Calculated properties

When Cs7SrPd4I24 (Fmm2) is calculated with HSEsol, the magnetic moment is 1.00 μB/formula unit.

When Ta3Mn8Al5 (Pm-3m, No. 221) is calculated with r2SCAN meta-GGA, the magnetic moment is 21.31 μB/formula unit.

We ran revTPSS on VTaO4 (I4_1md, No. 109) and found that its magnetic moment is 2.00 μB/formula unit.

We ran r2SCAN+rVV10 on RbFeTe2 (C2/c) and found that its magnetic moment is 0.00 μB/formula unit.

We ran DFT (PBE) on LiCrC2O6 (R32, No. 155) (remark: another spin order may be lower) and found that its magnetic moment is 3.0 μB/formula unit.

When Sr8Ga8O19 (Cm, No. 8) is calculated with r2SCAN meta-GGA, the magnetic moment is 0.00 μB/formula unit.

We ran r2SCAN meta-GGA on Cs3Li5Mo4O16 (R3, No. 146) and found that its magnetic moment is 0.00 μB/formula unit.

When Sc3TiO6 (Ia-3, No. 206) is calculated with r2SCAN+rVV10 (remark: the magnetic order is undecided), the magnetic moment is 1.0 μB/formula unit.